Crystal  Space group  Theory  Result
Y2WMoC3  Cm, no. 8  DFT (r2SCAN)  mean Y Bader volume 14.6 Å3; mean W Bader volume 17.2 Å3; mean Mo Bader volume 16.6 Å3; mean C Bader volume 13.7 Å3
Au2ZrSn  P4/mmm, no. 123  DFT (r2SCAN)  mean Au Bader volume 22.0 Å3; mean Zr Bader volume 14.4 Å3; mean Sn Bader volume 20.4 Å3